Calculated properties

Task: estimate the r²SCAN+rVV10 result for BaSr2Ga2 intermetallic (space group Cmc2_1).
Answer: volume of the unit cell 760.0 Å³ and number of formula units Z 4

Q: What does GFN1-xTB (tight binding) give for the aluminum indium nitride AlIn3N4 (space group Imm2) (remark: doubtful: it relaxed to a cell whose proportions differ from the given one's by over 8%)?
A: The volume of the unit cell is 241.3 Å³ and the number of formula units Z is 2.

Q: What does r²SCAN+rVV10 give for Pb2Sn2TeSe3 (space group Cm)?
A: The volume of the unit cell is 937.0 Å³ and the number of formula units Z is 4.

Q: What does rigid-ion Morse (force field) give for Ruddlesden-Popper Ba2SnO4 (space group I4/mmm)?
A: The volume of the unit cell (14 atoms) is 229.1 Å³.

Task: estimate the GGA-PBEsol result for the scandium iron gallium germanide Sc3FeGa3Ge2 (space group P-62m).
Answer: volume of the unit cell (9 atoms) 149.2 Å³ and volume per atom 16.58 Å³

Task: estimate the SevenNet-0 (machine-learned potential) result for the lithium lanthanum oxide LiLaO2 (space group P4/nmm).
Answer: volume of the unit cell 117.1 Å³ and number of atoms in the cell 8

Q: What does GGA-PBEsol give for La2Ni2AsP (space group P-6m2)?
A: The volume of the unit cell is 115.3 Å³ and the number of formula units Z is 1.

Q: What does r²SCAN+U give for BaCoSiO4 (space group P63)?
A: The volume of the unit cell (Z = 6) is 627.5 Å³.

Task: estimate the revTPSS result for CeIn3 intermetallic (space group Pm-3m).
Answer: volume of the unit cell 98.64 Å³ and number of atoms in the cell 4

Q: What does MS-B86bl give for Ti3FeRh2 intermetallic (space group P4/mmm)?
A: The volume of the unit cell (6 atoms) is 84.88 Å³.

Task: estimate the r2SCAN meta-GGA result for the rubidium sodium cadmium oxide Rb4Na6Cd2O7 (space group R-3).
Answer: volume of the unit cell (hexagonal axes, 57 atoms) 1139 Å³ and volume per atom 19.98 Å³

Task: estimate the r2SCAN meta-GGA result for the hafnium oxide Hf3O (space group R-3c).
Answer: volume of the unit cell (hexagonal axes, 24 atoms) 409.2 Å³